Calculated properties

crystal; symmetry; theory; result
orthorhombic W2Cr3Mo; Amm2, No. 38; DFT-r2SCAN; cell volume (Z = 2) 164.3 Å³
rhombohedral V4Ru11Ge5; R-3m, No. 166; DFT-PBE; "cell volume (hexagonal axes) 829.2 Å³; number of atoms in the cell 60; volume per atom 13.82 Å³"
trigonal ordered Si0.3125Ge0.6875; P3m1, No. 156; DFT (LDA); "cell volume 336.2 Å³; number of atoms in the cell 16"
tetragonal Hg2FI; I4mm, No. 107; SevenNet-0 (machine-learned potential); cell volume (Z = 2) 252.3 Å³
NbW; P4/nmm; DFT-PBEsol; "cell volume (4 atoms) 65.87 Å³; volume per atom 16.47 Å³"
monoclinic Ga4SbAs3; Cm, No. 8; DFT-r2SCAN; "cell volume 387.7 Å³; number of formula units Z 2"
tetragonal Rh3Zn2Sn; P4/mmm, No. 123; DFT-r2SCAN; cell volume (6 atoms) 86.40 Å³
orthorhombic Fe2CoB2; Immm, No. 71; SevenNet-0 (machine-learned potential); "cell volume (10 atoms) 86.86 Å³; volume per atom 8.686 Å³"
tetragonal In2BiSe; I41/amd, No. 141; r²SCAN+rVV10; cell volume (16 atoms) 437.8 Å³
monoclinic Mo4S3Te4Se; Pm, No. 6; rev-vdW-DF2; "cell volume 264.6 Å³; number of formula units Z 1; volume per atom 22.05 Å³"
tetragonal Ni5AlSe2; I4/mmm, No. 139; rev-vdW-DF2; cell volume (16 atoms) 232.3 Å³
cubic Mn3ZnC; Pm-3m, No. 221; HISS; "cell volume 68.69 Å³; number of formula units Z 1"
ZnSc2O4; Fd-3m; DFT-PBE; cell volume (Z = 8) 685.9 Å³
Mg3SeTe2; P3m1; DFT-r2SCAN; "cell volume 187.0 Å³; number of atoms in the cell 6"
orthorhombic AcCmO3; Pnma, No. 62; DFT-r2SCAN; "cell volume 342.8 Å³; number of atoms in the cell 20; volume per atom 17.14 Å³"
ScMo2O6N; Pa-3; DFT-r2SCAN; "cell volume 755.6 Å³; number of formula units Z 4; volume per atom 18.89 Å³"
tetragonal SrRhFeB2; I-4m2, No. 119; SevenNet-l3i5 (machine-learned potential); "cell volume 156.3 Å³; number of atoms in the cell 10"
orthorhombic Ca4MgN; Cmcm, No. 63; r²SCAN+rVV10; "cell volume 673.7 Å³; number of atoms in the cell 24"
rhombohedral Zn4HgTe5; R3m, No. 160; Stillinger-Weber (force field); "cell volume (hexagonal axes) 881.2 Å³; number of formula units Z 3"
monoclinic GaAl4P4As; Cm, No. 8; DFT-r2SCAN; "cell volume 417.8 Å³; number of formula units Z 2"
CdN6; C2; DFT-r2SCAN; cell volume (28 atoms) 400.8 Å³
V3Si5Ge; C2; DFT-PBEsol; "cell volume 229.2 Å³; number of formula units Z 2"
cubic lithium zinc phosphide; F-43m, No. 216; r²SCAN+rVV10; "cell volume (Z = 4) 184.0 Å³; volume per atom 15.33 Å³"
trigonal Ba2BeIrO6; P-3m1, No. 164; DFT-r2SCAN; cell volume (Z = 2) 272.0 Å³